Crystal & Space group & System & Theory & Remark & Result \\
\hline
molybdenite (molybdenum disulfide) & P63/mmc, #194 & Zr_Mo center & HSE06 & - & ZPL for capture of a valence-band hole (initial charge state -2) 0.79 eV; Franck-Condon shift dFC for capture of a hole by a center of charge -2 0.02 eV; free-to-bound emission peak (radiative hole capture, initial q = -2) 0.77 eV; spectral width of the emission at T = 300 K (h⁺ capture, initial q = -2) 0.07 eV \\
cubic dysprosium oxide & Ia-3, #206 & F_O center & HSE06 & further charges may be stable & ZPL for capture of a valence-band hole (initial charge state 0) 5.03 eV; Franck-Condon shift dFC for capture of a hole by a center of charge 0 1.22 eV; average vibrational quantum for hole capture by a center of charge 0 47 meV; lower bound on the HR factor for hole capture at charge 0 25.7; classical hole capture barrier (q = 0) 2.98 eV; free-to-bound emission peak (radiative hole capture, initial q = 0) 3.81 eV \\
V2O3(SeO4)2 & C2/c & Mo on V's site & r2SCAN with HSE06 band edges & - & ZPL for capture of a valence-band hole (initial charge state 0) 2.85 eV; Franck-Condon shift dFC for capture of a hole by a center of charge 0 0.58 eV; average vibrational quantum for hole capture by a center of charge 0 96 meV; lower bound on the HR factor for hole capture at charge 0 6.0; free-to-bound emission peak (radiative hole capture, initial q = 0) 2.27 eV \\
Mg2CdZnSe4 & I-42m & F on Se's site & r2SCAN+rVV10 with HSE06 band edges & - & ZPL for capture of a valence-band hole (initial charge state -1) 1.84 eV; Franck-Condon shift dFC for capture of a hole by a center of charge -1 0.83 eV; average vibrational quantum for hole capture by a center of charge -1 19 meV; classical hole capture barrier (q = -1) 0.31 eV; free-to-bound emission peak (radiative hole capture, initial q = -1) 1.01 eV; spectral width of the emission at T = 300 K (h⁺ capture, initial q = -1) 0.50 eV \\
tetragonal LiCuO & I4/mmm, #139 & Zn_Cu center & r2SCAN with HSE06 band edges & - & ZPL for capture of a valence-band hole (initial charge state 0) 1.59 eV; Franck-Condon shift dFC for capture of a hole by a center of charge 0 0.66 eV; average vibrational quantum for hole capture by a center of charge 0 33 meV; classical hole capture barrier (q = 0) 0.32 eV; free-to-bound emission peak (radiative hole capture, initial q = 0) 0.93 eV; spectral width of the emission at T = 300 K (h⁺ capture, initial q = 0) 0.46 eV \\
BeZnSi2P4 & I-4 & Ce on Zn's site & r2SCAN with HSE06 band edges & - & ZPL for capture of a valence-band hole (initial charge state 0) 1.74 eV; Franck-Condon shift dFC for capture of a hole by a center of charge 0 0.30 eV; average vibrational quantum for hole capture by a center of charge 0 22 meV; classical hole capture barrier (q = 0) 1.76 eV; free-to-bound emission peak (radiative hole capture, initial q = 0) 1.44 eV; spectral width of the emission at T = 300 K (h⁺ capture, initial q = 0) 0.30 eV \\
Ba2SrTeO6 & R-3 & N on O's site & r2SCAN with HSE06 band edges & further charges may be stable & 0–0 transition energy for electron capture starting from charge state 0 2.83 eV; E_rel (e⁻ capture at q = 0) 1.18 eV; ⟨ħω⟩ (e⁻ capture, initial q = 0) 49 meV; lower limit of the Huang-Rhys parameter for electron capture at q = 0 24.0; peak emission energy Eem for electron capture at charge 0 (if radiative) 1.65 eV \\
HfZrO4 & Cmmm & Cu on Hf's site & r2SCAN with HSE06 band edges & - & 0–0 transition energy for electron capture starting from charge state -1 3.46 eV; E_rel (e⁻ capture at q = -1) 0.89 eV; ⟨ħω⟩ (e⁻ capture, initial q = -1) 66 meV; lower limit of the Huang-Rhys parameter for electron capture at q = -1 13.5; classical activation energy for non-radiative electron capture by a centre of charge -1 1.85 eV; peak emission energy Eem for electron capture at charge -1 (if radiative) 2.57 eV \\